First-principles data

1. orthorhombic Hf₂ZrFe₄Ge₄ (space group Immm): PBEsol unit cell volume 322.9 Å³, number of atoms in the cell 22
2. trigonal In₂Ga₂S₃Se (space group P3m1): rVV10 cell volume V 205.2 Å³, number of formula units Z 1, volume per atom 25.65 Å³